{"compound": "Cd2SeS", "space_group": "P-4m2, No. 115", "system": "p-type transport", "method": "r2SCAN with spin–orbit coupling", "(S²σ/τ)_max at T = 300 K [×10¹⁰ W/(m K² s)]": 10, "(S²σ/τ)_max at T = 600 K [×10¹⁰ W/(m K² s)]": 36, "(S²σ/τ)_max at T = 900 K [×10¹⁰ W/(m K² s)]": 67}
{"compound": "Bi2MgSe4", "space_group": "R-3m", "system": "holes", "method": "HSE06 with spin–orbit coupling", "(S²σ/τ)_max at T = 300 K [×10¹⁰ W/(m K² s)]": 2.4}
{"compound": "BaPtO2", "space_group": "Cmcm, No. 63", "system": "p-type transport", "method": "HSE06 with spin–orbit coupling", "(S²σ/τ)_max at T = 300 K [×10¹⁰ W/(m K² s)]": 42, "(S²σ/τ)_max at T = 600 K [×10¹⁰ W/(m K² s)]": 61, "(S²σ/τ)_max at T = 900 K [×10¹⁰ W/(m K² s)]": 71}
{"compound": "B1 cadmium oxide", "system": "p-type transport", "method": "r2SCAN with spin–orbit coupling", "remark": "The undoped crystal's own electrons and holes change the coefficient by 10 μV/K or more up to 10¹⁹ per cm³ at 300 K, up to 10²⁰ at 600 K and up to 10²¹ at 900 K, and the second set's often at heavier doping and lower temperature too. Those values, of which some even have their sign reversed, hang on the gap, and on giving electrons and holes the same relaxation time. r2SCAN usually makes a gap too narrow. HSE06 gives these bands a gap of 0.88 eV", "(S²σ/τ)_max at T = 300 K [×10¹⁰ W/(m K² s)]": 100, "(S²σ/τ)_max at T = 600 K [×10¹⁰ W/(m K² s)]": 190, "(S²σ/τ)_max at T = 900 K [×10¹⁰ W/(m K² s)]": 230}
{"compound": "K5CuSb2", "space_group": "R-3m, No. 166", "system": "p-type transport", "method": "HSE06 with spin–orbit coupling", "peak τ-scaled power factor σS²/τ at 300 K under the constraint abs(S) ≥ 100 μV K⁻¹ [×10¹⁰ W/(m K² s)]": 3.4}
{"compound": "inverse spinel magnesium indium oxide", "space_group": "Imma, No. 74", "system": "p-type transport", "method": "HSE06 with spin–orbit coupling", "(S²σ/τ)_max at T = 300 K [×10¹⁰ W/(m K² s)]": 30, "(S²σ/τ)_max at T = 600 K [×10¹⁰ W/(m K² s)]": 45, "(S²σ/τ)_max at T = 900 K [×10¹⁰ W/(m K² s)]": 49}
{"compound": "Ba2CaTeO6", "space_group": "Fm-3m, No. 225", "system": "p-type transport", "method": "r2SCAN with spin–orbit coupling", "(S²σ/τ)_max at T = 300 K [×10¹⁰ W/(m K² s)]": 33, "(S²σ/τ)_max at T = 600 K [×10¹⁰ W/(m K² s)]": 53, "(S²σ/τ)_max at T = 900 K [×10¹⁰ W/(m K² s)]": 59}
{"compound": "BaYS2F", "space_group": "P4/mmm, No. 123", "system": "p-type transport", "method": "HSE06 with spin–orbit coupling", "(S²σ/τ)_max at T = 300 K [×10¹⁰ W/(m K² s)]": 5.7, "(S²σ/τ)_max at T = 600 K [×10¹⁰ W/(m K² s)]": 23, "(S²σ/τ)_max at T = 900 K [×10¹⁰ W/(m K² s)]": 48}
{"compound": "LaZn2PN4", "space_group": "I-42m", "system": "electrons", "method": "HSE06 with spin–orbit coupling", "(S²σ/τ)_max at T = 300 K [×10¹⁰ W/(m K² s)]": 2.5, "(S²σ/τ)_max at T = 600 K [×10¹⁰ W/(m K² s)]": 9.6, "(S²σ/τ)_max at T = 900 K [×10¹⁰ W/(m K² s)]": 22}
{"compound": "Ag3TaTe4", "space_group": "P-43m, No. 215", "system": "p-type transport", "method": "HSE06 with spin–orbit coupling", "(S²σ/τ)_max at T = 300 K [×10¹⁰ W/(m K² s)]": 6.6, "(S²σ/τ)_max at T = 600 K [×10¹⁰ W/(m K² s)]": 21, "(S²σ/τ)_max at T = 900 K [×10¹⁰ W/(m K² s)]": 35}
{"compound": "YWN3", "space_group": "R3c, No. 161", "system": "conduction electrons", "method": "r2SCAN with spin–orbit coupling", "(S²σ/τ)_max at T = 300 K [×10¹⁰ W/(m K² s)]": 24, "(S²σ/τ)_max at T = 600 K [×10¹⁰ W/(m K² s)]": 45, "(S²σ/τ)_max at T = 900 K [×10¹⁰ W/(m K² s)]": 62}
{"compound": "zinc hexafluorozirconate", "space_group": "Fm-3m, No. 225", "system": "conduction electrons", "method": "HSE06 with spin–orbit coupling", "remark": "The electrons are so heavy that they may hop rather than move in bands, which the calculation assumes", "(S²σ/τ)_max at T = 300 K [×10¹⁰ W/(m K² s)]": 7.0, "(S²σ/τ)_max at T = 600 K [×10¹⁰ W/(m K² s)]": 5.7, "(S²σ/τ)_max at T = 900 K [×10¹⁰ W/(m K² s)]": 5.1}
{"compound": "LiTi2(PO4)3", "space_group": "R-3c", "system": "electrons", "method": "r2SCAN with spin–orbit coupling", "remark": "The electrons are so heavy that they may hop rather than move in bands, which the calculation assumes", "(S²σ/τ)_max at T = 300 K [×10¹⁰ W/(m K² s)]": 4.3, "(S²σ/τ)_max at T = 600 K [×10¹⁰ W/(m K² s)]": 5.6, "(S²σ/τ)_max at T = 900 K [×10¹⁰ W/(m K² s)]": 6.5}
{"compound": "Cd3ZnS4", "space_group": "P-43m, No. 215", "system": "conduction electrons", "method": "HSE06 with spin–orbit coupling", "(S²σ/τ)_max at T = 300 K [×10¹⁰ W/(m K² s)]": 1.7, "(S²σ/τ)_max at T = 600 K [×10¹⁰ W/(m K² s)]": 4.7, "(S²σ/τ)_max at T = 900 K [×10¹⁰ W/(m K² s)]": 8.4}
{"compound": "Sn2OF5", "space_group": "C2/m, No. 12", "system": "p-type transport", "method": "r2SCAN with spin–orbit coupling", "(S²σ/τ)_max at T = 300 K [×10¹⁰ W/(m K² s)]": 19, "(S²σ/τ)_max at T = 600 K [×10¹⁰ W/(m K² s)]": 27, "(S²σ/τ)_max at T = 900 K [×10¹⁰ W/(m K² s)]": 30}
{"compound": "Na3Sn2ClF6", "space_group": "R-3c, No. 167", "system": "conduction electrons", "method": "HSE06 with spin–orbit coupling", "(S²σ/τ)_max at T = 300 K [×10¹⁰ W/(m K² s)]": 16, "(S²σ/τ)_max at T = 600 K [×10¹⁰ W/(m K² s)]": 32, "(S²σ/τ)_max at T = 900 K [×10¹⁰ W/(m K² s)]": 48}
{"compound": "ThAgPO", "space_group": "P4/nmm, No. 129", "system": "conduction electrons", "method": "HSE06 with spin–orbit coupling", "(S²σ/τ)_max at T = 300 K [×10¹⁰ W/(m K² s)]": 2.3, "(S²σ/τ)_max at T = 600 K [×10¹⁰ W/(m K² s)]": 6.2, "(S²σ/τ)_max at T = 900 K [×10¹⁰ W/(m K² s)]": 11}
{"compound": "CuPt-ordered InGaP2", "space_group": "R3m", "system": "holes", "method": "r2SCAN with spin–orbit coupling", "(S²σ/τ)_max at T = 300 K [×10¹⁰ W/(m K² s)]": 9.6, "(S²σ/τ)_max at T = 600 K [×10¹⁰ W/(m K² s)]": 32, "(S²σ/τ)_max at T = 900 K [×10¹⁰ W/(m K² s)]": 61}
{"compound": "Ag2SnF6", "space_group": "P42/mnm", "system": "holes", "method": "r2SCAN with spin–orbit coupling", "remark": "The undoped crystal's own electrons and holes change the coefficient by 10 μV/K or more up to 10¹⁸ per cm³ at 900 K, and the second set's often at heavier doping and lower temperature too. Those values hang on the gap, and on giving electrons and holes the same relaxation time. r2SCAN usually makes a gap too narrow. HSE06 gives these bands a gap of 3.17 eV; The holes are so heavy that they may hop rather than move in bands, which the calculation assumes", "(S²σ/τ)_max at T = 300 K [×10¹⁰ W/(m K² s)]": 14, "(S²σ/τ)_max at T = 600 K [×10¹⁰ W/(m K² s)]": 14, "(S²σ/τ)_max at T = 900 K [×10¹⁰ W/(m K² s)]": 12}
{"compound": "GaAlTe3", "space_group": "Cc, No. 9", "system": "p-type transport", "method": "r2SCAN with spin–orbit coupling", "remark": "The undoped crystal's own electrons and holes change the coefficient by 10 μV/K or more up to 10¹⁸ per cm³ at 900 K, and the second set's often at heavier doping and lower temperature too. Those values hang on the gap, and on giving electrons and holes the same relaxation time. r2SCAN usually makes a gap too narrow. HSE06 gives these bands a gap of 1.23 eV", "peak τ-scaled power factor σS²/τ at 300 K under the constraint abs(S) ≥ 100 μV K⁻¹ [×10¹⁰ W/(m K² s)]": 4.7}
{"compound": "enargite-type copper thiophosphate", "system": "p-type transport", "method": "HSE06 with spin–orbit coupling", "(S²σ/τ)_max at T = 300 K [×10¹⁰ W/(m K² s)]": 9.5, "(S²σ/τ)_max at T = 600 K [×10¹⁰ W/(m K² s)]": 31, "(S²σ/τ)_max at T = 900 K [×10¹⁰ W/(m K² s)]": 50}
{"compound": "barium metatantalate", "space_group": "Pmma, No. 51", "system": "p-type transport", "method": "HSE06 with spin–orbit coupling", "(S²σ/τ)_max at T = 300 K [×10¹⁰ W/(m K² s)]": 18, "(S²σ/τ)_max at T = 600 K [×10¹⁰ W/(m K² s)]": 31, "(S²σ/τ)_max at T = 900 K [×10¹⁰ W/(m K² s)]": 40}
{"compound": "AlRhF6", "space_group": "R-3, No. 148", "system": "conduction electrons", "method": "r2SCAN with spin–orbit coupling", "remark": "The electrons are so heavy that they may hop rather than move in bands, which the calculation assumes", "(S²σ/τ)_max at T = 300 K [×10¹⁰ W/(m K² s)]": 17, "(S²σ/τ)_max at T = 600 K [×10¹⁰ W/(m K² s)]": 18, "(S²σ/τ)_max at T = 900 K [×10¹⁰ W/(m K² s)]": 15}
{"compound": "sodium borohydride", "space_group": "P4_2/nmc, No. 137", "system": "conduction electrons", "method": "r2SCAN with spin–orbit coupling", "(S²σ/τ)_max at T = 300 K [×10¹⁰ W/(m K² s)]": 14, "(S²σ/τ)_max at T = 600 K [×10¹⁰ W/(m K² s)]": 46, "(S²σ/τ)_max at T = 900 K [×10¹⁰ W/(m K² s)]": 87}